First-principles data

Crystal, Symmetry, Method, Remark, Result
SnCdAgLiSe2S2, C2, r²SCAN, -, unit-cell volume 404.3 Å³; number of formula units Z 2
WLa6N8, Fm-3m, r²SCAN, -, unit cell volume 1070 Å³; number of atoms in the cell 60
AlGa4In2P7, R3m, GGA-PBEsol, -, volume of the unit cell (hexagonal axes) 907.3 Å³; number of atoms in the cell 42
Sc5SiSeS3, Cm, r²SCAN, -, volume of the unit cell (20 atoms) 376.7 Å³
Au, Cmcm, SCAN, -, conventional cell volume (4 atoms) 68.55 Å³
Ta3Mn3YGe6, P6mm, r²SCAN, doubtful, conventional cell volume (13 atoms) 224.5 Å³
SnPbSe2, Pmmn, r2SCAN+rVV10+SOC, -, cell volume (8 atoms) 221.0 Å³
In3Gd2Yb, P-3m1, PET-OMat-S (machine-learned potential), -, cell volume V 161.2 Å³; number of atoms in the cell 6
RhRu, R-3m, PET-OMat-S (machine-learned potential), -, "unit cell volume (hexagonal axes, Z = 3) 83.44 Å³; volume per atom 13.91 Å³"
RbAgO, I4/mmm, r²SCAN, -, cell volume V 584.9 Å³; number of atoms in the cell 24
ZnHg4Se2Te3, R3m, GGA-PBEsol, -, conventional cell volume (hexagonal axes) 926.4 Å³; number of formula units Z 3
Mn7C, C2/m, r²SCAN, -, volume of the conventional unit cell 210.7 Å³; number of atoms in the cell 16
Bi2Pd4Hf3Sb2, I-42m, r²SCAN, -, conventional cell volume (22 atoms) 513.7 Å³
Al2GaIn2Sb5, Cm, PET-MAD-S 1.6 (machine-learned potential), -, unit cell volume (20 atoms) 629.2 Å³
Y5Te7, C2/m, GGA-PBEsol, -, unit cell volume 739.8 Å³; number of atoms in the cell 24
InAg, P-3m1, AM05, -, cell volume 83.00 Å³; number of formula units Z 2